DFT results

| Compound | Symmetry | Case | Method | Remark | Result |
|---|---|---|---|---|---|
| P6422 TaSi2(10-10) on Pmn21 Cu2HgSiS4(110) | - | - | r2SCAN+rVV10 | - | shortest distance across 2.31 Å; interface dipole -0.86 eV |
| orthorhombic ordered Hf0.5Zr0.5Si | No. 38 | - | r2SCAN meta-GGA | - | shear modulus 100 GPa; Young's modulus 248 GPa; Poisson ratio 0.23; density 7.85 g/cm³; hydrostatic bulk modulus 155 GPa; universal anisotropy index 0.58 |
| MgCdTeSe | R3m | - | r2SCAN+rVV10 | - | density 4.69 g/cm³; energy above competing phases 72 meV/atom; cohesive energy 3.01 eV/atom |
| RhS2O6F2 | P-1 | - | r2SCAN+rVV10 shifted to the HSE06 gap | - | refractive index at 589 nm (at 17° from c) 1.60; refractive index at 589 nm (at 47° from b) 1.69; refractive index at 589 nm (at 15° from a) 1.73 |
| orthorhombic VCuF4 | No. 18 | - | r2SCAN+U | the magnetic order is undecided | net moment 0.33 μB per atom |
| MgMoSn4 | I4/mcm | - | r2SCAN meta-GGA | - | quadrupole coupling size (Mo) 2.75 MHz; highest NQR line (Mo) 0.825 MHz; field gradient Vzz (Sn) -20.4 ×10²¹ V/m²; field gradient's asymmetry (Sn) 0.67 |
| β-Ga2O3(001) with a CuAl overlayer | - | - | r2SCAN meta-GGA | - | interface energy -2.10 J/m² |
| trigonal BaGe4O9 | No. 150 | - | r2SCAN meta-GGA | - | electron mass (in the ab plane) 0.40 m_e; electron mass (along c) 0.38 m_e |
| Ni2S | C2/c | - | r2SCAN meta-GGA | - | unscreened plasma energy of free electrons 3.90 eV; least unscreened plasma energy over polarisations 3.40 eV; lowest plasmon 4.53 eV; width of clear window above plasmon 0.00 eV; sunlight absorbed by an opaque piece 43 %; daylight through a 10 nm film 25 % |
| orthorhombic Cd7CaO8 | No. 42 | - | HSE06 hybrid DFT | - | volume 15.4 Å³ per atom |
| C14H13Cl2NO3 | P-1 | - | r2SCAN + spin-orbit coupling | - | valence spin splitting 0.00 meV; valence spin splitting coefficient α 0.00 eV Å; conduction spin splitting 0.00 meV; conduction spin splitting coefficient α 0.00 eV Å |
| melilite-type Be2La2GeO7 | - | calculated at 300 K | r2SCAN meta-GGA | - | lattice thermal conductivity (a) 6.7 W/(m K); lattice thermal conductivity (b) 6.7 W/(m K); lattice thermal conductivity (c) 7.1 W/(m K) |
| tetragonal NbFeMnCaN4 | No. 113 | - | r2SCAN meta-GGA | - | largest atomic moment 3.06 μB; magnetisation 0.00 T; lead of parallel spins over the best other order -160 meV per magnetic atom |
| amorphous Ti51Nb32Ta17 oxide | - | - | r2SCAN+rVV10 | a learned potential made the glass | density 4.867 g/cm³; Young's modulus 103.218 GPa; mean coordination of the cations 5.642; mean bond length 1.949 Å; formation energy -3.087 eV/atom |
| rhombohedral perovskite CsGeCl3 | - | - | r2SCAN+rVV10 | - | mean Bader charge (Cs) 0.89 e; mean Bader charge (Ge) 1.15 e; mean Bader charge (Cl) -0.68 e |
| hexagonal ZnHf2N | No. 194 | external pressure of 3 GPa | PET-OMat-S (machine-learned potential) | - | lowest optical phonon at the zone centre (negative if imaginary) 40.96 cm⁻¹ |
| monoclinic Al2GaScS6 | No. 15 | - | r2SCAN meta-GGA | - | nearest neighbours (Al–S) 2.24 Å; nearest neighbours (Ga–S) 2.37 Å; nearest neighbours (Sc–S) 2.55 Å |
| monolayer InSe contacted by Ru(10-11) | - | - | r2SCAN+rVV10 with HSE06 band edges | the sheet didn't stay whole; this method failed a lab check: a barrier's change between two contacts, against spectra | electron barrier 1.02 eV; hole barrier 1.392 eV |
| triclinic VCuF6 | No. 2 | - | r2SCAN meta-GGA | - | shear modulus 27.0 GPa; Young's modulus 62.2 GPa; Poisson ratio 0.15; density 3.91 g/cm³; hydrostatic bulk modulus 24.5 GPa; universal anisotropy index 3.6 |
| orthorhombic ZnAgCaBa | No. 38 | - | r2SCAN meta-GGA | - | electrons per atom (filled shells, Ba 5p) 6.0; band centre from the Fermi level (filled shells, Ba 5p) -14.18 eV; electrons per atom (filled shells, Ag 4d) 9.9; band centre from the Fermi level (filled shells, Ag 4d) -5.03 eV; electrons per atom (filled shells, Zn 3d) 10; band centre from the Fermi level (filled shells, Zn 3d) -7.41 eV |
| monoclinic Sc2IBr2 | No. 12 | - | r2SCAN+rVV10 | - | electron density of states mass 2.9 m_e; effective density of conduction states at 300 K 1.2e+20 per cm³; distance to the next conduction band 0.22 eV; hole mass 5.1 m_e; hole density of states mass 6.2 m_e; effective density of valence states at 300 K 3.9e+20 per cm³ |
| orthorhombic Al5ZnBa2 | No. 63 | - | r2SCAN meta-GGA | - | magnetisation 0.025 T; spin polarisation at Fermi level 1 % |
| ScOs3B4 | Cmcm | - | r2SCAN meta-GGA | - | resistivity times mean free path along worst axis 330 ×10⁻¹⁶ Ω m² |
| cubic InNiPdSc | No. 216 | - | r2SCAN meta-GGA | - | density of states within about 0.2 eV of the Fermi level 0.532 states/eV per atom; mean Fermi velocity 5.811 10⁵ m/s; Drude plasma energy (mean over directions) 5.582 eV; resistivity times mean free path, ρλ (mean over directions) 9.675 10⁻¹⁶ Ω m² |